## Ca2Cu3ZnGa4 (space group P-4m2)
r2SCAN results
L*: 88
a* (CIELAB colour): -4
colour coordinate b*: 8
CIELAB chroma: 9

## Pt5S3Se5Te2 (space group #156)
rVV10 results
density of states N(E) averaged over approximately EF ± 0.4 eV: 0.318 states/eV per atom

## magnesium heptaboride (space group #12), chlorine substitutional on boron (site 1 of 5), 1 out of 56
r2SCAN results
lattice constant a: 10.13 Å
b-axis lattice constant: 10.62 Å
lattice constant c: 6.007 Å
change in cell volume per atom: 3.390 %

## zinc metagermanate (space group #29)
r2SCAN results
G: 115 GPa
elastic modulus (E): 295 GPa

## Y2MnCrO6 (space group #14)
r2SCAN+U results
average second-order on-site IFC of Y atoms: 217 N/m
average second-order on-site IFC of Mn atoms: 346 N/m
average second-order on-site IFC of Cr atoms: 353 N/m
average second-order on-site IFC of O atoms: 190 N/m

## HgCdS2 (space group #31), (010) surface, terminated by a half layer of HgS over HgS, from the bulk band edges
HSE06 results
surface EA: 5.07 eV

## RbGeVBr6 (space group #149)
r2SCAN+U+rVV10 results
valence-band hole effective mass within the ab plane: 2.7 mₑ
effective hole mass along the crystallographic c axis: 17 mₑ

## Ti6Mn5Co (space group #71)
r2SCAN results
Ti 3d orbital occupancy per atom: 3.0
Ti 3d-band center vs. EF (occupied states): -1.86 eV
Mn 3d orbital occupancy per atom: 5.9
Mn 3d-band center vs. EF (occupied states): -1.81 eV
Co 3d orbital occupancy per atom: 7.9
Co 3d-band center vs. EF (occupied states): -2.29 eV

## TlCu3Se2 (space group C2/m)
r2SCAN results
G: 16 GPa
elastic modulus (E): 44 GPa

## ZnIn6Bi (space group C2/m)
r2SCAN results
calculated band-gap energy: 0.00 eV

## MnAlO(PO4) (space group P21/c)
r2SCAN+U results
average second-order on-site IFC of Mn atoms: 148 N/m
average second-order on-site IFC of Al atoms: 466 N/m
average second-order on-site IFC of P atoms: 1041 N/m
average second-order on-site IFC of O atoms: 354 N/m

## ZnCo3O7 (space group #148)
r2SCAN+U results
magnetization M: 0.00 Bohr magnetons per atom

## RbV2IO8 (space group #12)
r2SCAN results
calculated Eg^dir (with SOC): 2.14 eV

## W3Mo5 (space group #65)
r2SCAN results
unscreened intraband plasma energy: 7.39 eV
minimum principal-axis bare plasma energy ħω_p,min: 7.31 eV
lowest volume plasmon energy Ep: 15.61 eV
solar-weighted absorptance of an optically thick sample: 35 %
luminous transmittance T_lum for a 10 nm thin film: 16 %
width of the hyperbolic region: 0.00 eV

## ReB2 on α-Ga2O3(0001)
r2SCAN with HSE06 band edges results
remark: this method failed its lab check
φBn: 1.05 eV
φBp: 3.57 eV

## baddeleyite-type titania (space group #14), oxygen interstitial
HSE06 results
(2+/+) CTL above the VBM: 1.02 eV
(2+/+) CTL below the CBM: 2.82 eV
(+/0) CTL above the VBM: 1.24 eV
(+/0) CTL below the CBM: 2.59 eV
(0/2-) CTL above the VBM: 2.33 eV
(0/2-) CTL below the CBM: 1.51 eV